[r²SCAN] orthorhombic Sr-In-Sn compound Sr6In5Sn (Cmmm): unscreened plasma energy of free electrons = 4.24 eV, lowest plasmon = 10.37 eV, plasmonic quality −ε1/ε2 at 633 nm = 0.84, sunlight absorbed by an opaque piece = 34 %, daylight through a 10 nm film = 39 %, width of hyperbolic range = 0.00 eV
[r²SCAN] tetragonal Mg-Au-Zn compound Mg5Au4Zn4 (I4/m): unscreened plasma energy of free electrons = 5.71 eV, least unscreened plasma energy over polarisations = 5.16 eV, lowest plasmon = 9.14 eV, plasmonic quality −ε1/ε2 at 633 nm = 1.2, sunlight absorbed by an opaque piece = 19 %, daylight through a 10 nm film = 20 %
[r2SCAN+rVV10] orthorhombic Sr-Pd-Bi compound Sr2Pd2Bi (Immm): unscreened plasma energy of free electrons = 3.66 eV, least unscreened plasma energy over polarisations = 0.65 eV, lowest plasmon = 1.55 eV, width of clear window above plasmon = 0.00 eV, sunlight absorbed by an opaque piece = 51 %, daylight through a 10 nm film = 28 %
[r²SCAN] hexagonal Y-Ir compound Y7Ir3 (P6_3mc): unscreened plasma energy of free electrons = 1.12 eV, lowest plasmon = 12.55 eV, plasmonic quality −ε1/ε2 at 633 nm = 0.15, sunlight absorbed by an opaque piece = 44 %, daylight through a 10 nm film = 31 %, width of hyperbolic range = 0.00 eV
[r²SCAN] tetragonal BSiTi4 (P4/mcc): unscreened plasma energy of free electrons = 3.48 eV, least unscreened plasma energy over polarisations = 2.86 eV, lowest plasmon = 18.57 eV, sunlight absorbed by an opaque piece = 45 %, daylight through a 10 nm film = 24 %, width of hyperbolic range = 0.00 eV
[r2SCAN+rVV10] tetragonal FLa5P4 (I4): unscreened plasma energy of free electrons = 3.32 eV, least unscreened plasma energy over polarisations = 3.10 eV, lowest plasmon = 1.31 eV, width of clear window above plasmon = 0.37 eV, sunlight absorbed by an opaque piece = 64 %, daylight through a 10 nm film = 56 %
[r²SCAN] orthorhombic LaSi3 (lanthanum silicide) (Cmcm): unscreened plasma energy of free electrons = 4.92 eV, least unscreened plasma energy over polarisations = 1.82 eV, lowest plasmon = 14.51 eV, plasmonic quality −ε1/ε2 at 633 nm = 0.23, sunlight absorbed by an opaque piece = 39 %
[r²SCAN] orthorhombic La7Sn3N2 (lanthanum tin nitride) (Cmmm): unscreened plasma energy of free electrons = 2.72 eV, least unscreened plasma energy over polarisations = 2.34 eV, lowest plasmon = 11.70 eV, sunlight absorbed by an opaque piece = 50 %, daylight through a 10 nm film = 30 %, width of hyperbolic range = 0.00 eV
[r²SCAN] orthorhombic Hf-Ta compound HfTa5 (Cmmm): unscreened plasma energy of free electrons = 6.37 eV, least unscreened plasma energy over polarisations = 5.24 eV, lowest plasmon = 20.64 eV, plasmonic quality −ε1/ε2 at 633 nm = 0.96, sunlight absorbed by an opaque piece = 32 %, daylight through a 10 nm film = 47 %
[r²SCAN] tetragonal Y-Ni-Pt-Al compound Y2NiPt4Al3 (P-4m2): unscreened plasma energy of free electrons = 3.92 eV, least unscreened plasma energy over polarisations = 2.97 eV, lowest plasmon = 15.82 eV, plasmonic quality −ε1/ε2 at 633 nm = 0.42, sunlight absorbed by an opaque piece = 38 %, daylight through a 10 nm film = 29 %
[r²SCAN] MgPd3Ga (Cmcm): unscreened plasma energy of free electrons = 5.97 eV, least unscreened plasma energy over polarisations = 5.62 eV, plasmonic quality −ε1/ε2 at 633 nm = 0.96, sunlight absorbed by an opaque piece = 31 %, daylight through a 10 nm film = 43 %, width of hyperbolic range = 0.00 eV